We ran r²SCAN on SrMoN$_2$ [P6$_3$/mmc] and found that its net moment is 0.00 μB/formula unit.
When SiP$_2$N$_4$S [Pnma] is calculated with r2SCAN+rVV10, the net moment is 0.00 μB/formula unit.
We ran r²SCAN on SrRhTl$_3$ [I4mm] and found that its net moment is 0.00 μB/formula unit.
When NaMgBN$_2$ [P4/nmm] is calculated with r²SCAN, the net moment is 0.00 μB/formula unit.
We ran r²SCAN on Cs$_3$Tl$_4$Ca$_2$Cl$_{11}$ [Imm2] and found that its net moment is 0.00 μB/formula unit.
When Gd2Li2In [P4/mbm] is calculated with GGA-PBEsol (remark: another spin order may be lower), the net moment is 15.47 μB/formula unit.
When SiC [P3m1] is calculated with HSE06, the net moment is 0.00 μB/formula unit.
When Fe15Ge13 [R-3m] is calculated with r²SCAN (remark: the magnetic order is undecided), the net moment is 6.75 μB/formula unit.
When tetragonal SrRuO$_3$ [I4/mcm] is calculated with GGA-PBE, the net moment is 1.84 μB/formula unit.
We ran r2SCAN+rVV10 on ReSeBr$_3$ [C2/m] and found that its net moment is 0.00 μB/formula unit.
When rhombohedral CaN<sub>2</sub>Nb [No. 166] is calculated with r²SCAN, the net moment is 0.00 μB/formula unit.
We ran GGA-PBE on LiHoAs$_2$ [P4/nmm] (remark: 4f moments left out) and found that its net moment is 0.00 μB/formula unit.
We ran r²SCAN on TaAsO$_5$ [P$\bar{1}$] and found that its net moment is 0.00 μB/formula unit.
When PuO$_2$(OH)$_2$·H$_2$O [P1] is calculated with r2SCAN+rVV10 (remark: the magnetic order is undecided), the net moment is 2.0 μB/formula unit.
We ran r²SCAN on CaPdCu [Imma] and found that its net moment is 0.00 μB/formula unit.
When Co$_7$Ni$_5$ [Pmm2] is calculated with r²SCAN, the net moment is 16.33 μB/formula unit.
We ran r²SCAN on MgIn$_2$SiP$_4$ [Pc] and found that its net moment is 0.00 μB/formula unit.
We ran r²SCAN on Zr5TcZn4 [P4/mmm] and found that its net moment is 0.00 μB/formula unit.
When Na$_3$CdOF$_3$ [P4/mmm] is calculated with r²SCAN, the net moment is 0.00 μB/formula unit.
When AcRuO3 [Pnma] is calculated with r²SCAN, the net moment is 1.0 μB/formula unit.
When NiTiF$_6$ [R$\bar{3}$] is calculated with r²SCAN, the net moment is 0.00 μB/formula unit.
We ran r²SCAN on Ti4InN [C2/m] and found that its net moment is 0.00 μB/formula unit.
When MgZnAl2 [Cmcm] is calculated with r²SCAN, the net moment is 0.00 μB/formula unit.
We ran GGA-PBE on Li$_2$SiF$_6$ [P312] and found that its net moment is 0.00 μB/formula unit.
We ran GGA-PBE on NaCr$_3$O$_6$ [C2/c] and found that its net moment is 0.00 μB/formula unit.
When Mn$_3$Co$_4$Ga [I4/mmm] is calculated with GAM, the net moment is 14.96 μB/formula unit.
When NbTeSe [R3m] is calculated with r2SCAN+rVV10 (remark: the magnetic order is undecided), the net moment is 0.84 μB/formula unit.
When TiVInC [P6$_3$mc] is calculated with GGA-PBEsol, the net moment is 0.00 μB/formula unit.
We ran r2SCAN+D4 on AgI [P$\bar{6}$m2] and found that its net moment is 0.00 μB/formula unit.
When Co$_4$GePt [P$\bar{6}$m2] is calculated with r²SCAN (remark: another spin order may be lower), the net moment is 7.08 μB/formula unit.
We ran r²SCAN on Ni$_3$IrGa$_2$ [P2/m] and found that its net moment is 0.44 μB/formula unit.
When Eu$_2$ZnH$_4$Cl$_2$ [P3] is calculated with r²SCAN, the net moment is 14.00 μB/formula unit.